crystal & space group & functional & electronic permittivity & ionic permittivity & refractive index & birefringence & reflectance below the gap & electronic polarisability [Å³ per formula unit] \\
\hline
SrLaPSe & R3m & r²SCAN and r²SCAN+rVV10 & 7.36 & 10.3 & 2.71 & 0.174 & 0.213 & 19.0 \\